DFT results

Mg5Zr4 [I4/mmm], -2% (110) biaxial strain by hybrid DFT (HSE06) → density of states N(E) averaged over approximately E_F ± 0.2 eV 0.479 states/eV per atom, strain energy E_s 5.856 meV atom⁻¹, average in-plane stress (σ_xx + σ_yy)/2 (tensile > 0) -2.039 GPa
Bi3Sb2Te [P-3m1] by hybrid DFT (HSE06) → density of states N(E) averaged over approximately E_F ± 0.2 eV 0.524 states/eV per atom
PtAg [R-3m], at 7.5 GPa by vdW-DF-cx → density of states N(E) averaged over approximately E_F ± 0.2 eV 0.678 states/eV per atom, Fermi-surface average of v_F 5.312 10⁵ m/s
IrCo3Ni [R3m], (11-20) surface, 3.8 Å film by DFT-PBEsol → density of states N(E) averaged over approximately E_F ± 0.2 eV 1.460 states/eV per atom, spin polarisation in the vicinity of the Fermi level -49.19 %, maximum site-projected spin moment 1.949 μ_B
Ti4CrMoCo2 [P4/mmm] by LAK → density of states N(E) averaged over approximately E_F ± 0.2 eV 0.724 states/eV per atom, spin polarisation in the vicinity of the Fermi level -16.54 %, maximum site-projected spin moment 2.790 μ_B
TaMo2 [Cmcm], lattice parameters set to WMo2 values by SCAN → density of states N(E) averaged over approximately E_F ± 0.2 eV 0.465 states/eV per atom
In5N4P [R3m] by MS1 → density of states N(E) averaged over approximately E_F ± 0.2 eV 0.065 states/eV per atom
BaCd2 [Cmmm], lattice parameters set to BaAg2 values by DFT-PBEsol → density of states N(E) averaged over approximately E_F ± 0.2 eV 0.855 states/eV per atom, Fermi-surface average of v_F 4.473 10⁵ m/s
Cr7Ge [I4/mmm] by SOGGA11 → density of states N(E) averaged over approximately E_F ± 0.2 eV 0.827 states/eV per atom, maximum site-projected spin moment 0.000 μ_B
ordered Mg0.75Cd0.25 [Pm-3m] by N12-SX → density of states N(E) averaged over approximately E_F ± 0.2 eV 0.347 states/eV per atom
ZrNiSi [P-62m] by optB86b-vdW → density of states N(E) averaged over approximately E_F ± 0.2 eV 0.539 states/eV per atom
V2SbS [R3m] by HSE12s+SOC → density of states N(E) averaged over approximately E_F ± 0.2 eV 0.818 states/eV per atom, Fermi-surface average of v_F 2.890 10⁵ m/s
PtAgSn6 [R-3] by DFT (r2SCAN) → density of states N(E) averaged over approximately E_F ± 0.2 eV 0.425 states/eV per atom
Ta2Al(001) [I41/amd], d_slab = 12.9 Å by DFT (r2SCAN) → density of states N(E) averaged over approximately E_F ± 0.2 eV 0.557 states/eV per atom
La3Ni4Ga2 [C2/m], -1.6% (100) biaxial strain by rMS-RPBEl → density of states N(E) averaged over approximately E_F ± 0.2 eV 0.799 states/eV per atom
VRuAgZn [F-43m], lattice parameters set to VRuRhZn values by optB88-vdW → density of states N(E) averaged over approximately E_F ± 0.2 eV 0.954 states/eV per atom, Fermi-surface average of v_F 2.905 10⁵ m/s, spin polarisation in the vicinity of the Fermi level 26.32 %, maximum site-projected spin moment 0.948 μ_B
ZrSe3 (zirconium triselenide) [Cmcm], -2% (010) biaxial strain by rev-vdW-DF2 → density of states N(E) averaged over approximately E_F ± 0.2 eV 0.204 states/eV per atom, strain energy E_s 5.859 meV atom⁻¹, average in-plane stress (σ_xx + σ_yy)/2 (tensile > 0) -1.962 GPa
quaternary Heusler CrFeCoGe [F-43m] by TM → density of states N(E) averaged over approximately E_F ± 0.2 eV 0.579 states/eV per atom, Fermi-surface average of v_F 1.704 10⁵ m/s, spin polarisation in the vicinity of the Fermi level 96.74 %, maximum site-projected spin moment 1.728 μ_B
Rh3Co4(11-20) [R-3m], d_slab = 6.5 Å by DFT (LDA) → density of states N(E) averaged over approximately E_F ± 0.2 eV 1.599 states/eV per atom, maximum site-projected spin moment 1.903 μ_B
Co3Si(001) [Cmcm], d_slab = 10.9 Å by hybrid DFT (HSE06) (remark: doubtful: the cells may be in different spin or electronic states, so their differences needn't come from the stated change) → density of states N(E) averaged over approximately E_F ± 0.2 eV 0.197 states/eV per atom, spin polarisation in the vicinity of the Fermi level 51.68 %, maximum site-projected spin moment 1.834 μ_B
CuZn2Si [Pmm2], lattice parameters set to CuZn2Al values by HSE12s → density of states N(E) averaged over approximately E_F ± 0.2 eV 0.307 states/eV per atom
Mg3Au2In [P4/mmm] by hybrid DFT (HSE06) → density of states N(E) averaged over approximately E_F ± 0.2 eV 0.269 states/eV per atom
CsGeO [I4/mmm] by DFT-PBEsol → density of states N(E) averaged over approximately E_F ± 0.2 eV 0.226 states/eV per atom
Au3Cu [Pm-3m], +2% biaxial strain in the (111) plane by hybrid DFT (HSE06) (remark: doubtful) → density of states N(E) averaged over approximately E_F ± 0.2 eV 0.235 states/eV per atom, Fermi-surface average of v_F 11.43 10⁵ m/s
Au [Fm-3m], -1.5% biaxial strain in the (111) plane by DFT (LDA) → density of states N(E) averaged over approximately E_F ± 0.2 eV 0.277 states/eV per atom, Fermi-surface average of v_F 13.58 10⁵ m/s, average in-plane stress (σ_xx + σ_yy)/2 (tensile > 0) -3.555 GPa
Zr2Pt2Ga(010) [C2/c], d_slab = 11.2 Å by hybrid DFT (HSE06) → density of states N(E) averaged over approximately E_F ± 0.2 eV 0.567 states/eV per atom
ScHf3Zr2 [P-62m] by PBEsol+SOC → density of states N(E) averaged over approximately E_F ± 0.2 eV 0.695 states/eV per atom
InB4P4Sb [R3m] by DFT (r2SCAN) → density of states N(E) averaged over approximately E_F ± 0.2 eV 0.151 states/eV per atom
beta1-Cu3Al, +1% uniaxial strain parallel to [111] by SCAN → density of states N(E) averaged over approximately E_F ± 0.2 eV 0.256 states/eV per atom, Fermi-surface average of v_F 12.20 10⁵ m/s
MnPt2Sb [I4/mmm] by OFR2 → density of states N(E) averaged over approximately E_F ± 0.2 eV 0.556 states/eV per atom, Fermi-surface average of v_F 4.386 10⁵ m/s, spin polarisation in the vicinity of the Fermi level -10.39 %, maximum site-projected spin moment 3.839 μ_B
W2N (ditungsten nitride) [P63/mmc], +3% (10-10) biaxial strain by r²SCAN+SOC → density of states N(E) averaged over approximately E_F ± 0.2 eV 0.521 states/eV per atom, strain energy E_s 39.50 meV atom⁻¹, average in-plane stress (σ_xx + σ_yy)/2 (tensile > 0) 16.03 GPa
CsCoS2 [Immm] by DFT (r2SCAN) → density of states N(E) averaged over approximately E_F ± 0.2 eV 0.407 states/eV per atom, spin polarisation in the vicinity of the Fermi level 55.65 %, maximum site-projected spin moment 2.521 μ_B